Calculated properties

We ran r2SCAN on Ba2Pt2Ga (space group C2/c, #15) and found that its C_abs/V of a small sphere in water (400–700 nm) is 22 μm²/μm³ and its C_abs/V of a small sphere in water (700–1350 nm) is 5.2 μm²/μm³. When PtGeSe (space group P21/c, #14) is calculated with r2SCAN, the C_abs/V of a small sphere in water (400–700 nm) is 6.8 μm²/μm³ and the C_abs/V of a small sphere in water (700–1350 nm) is 1.3 μm²/μm³.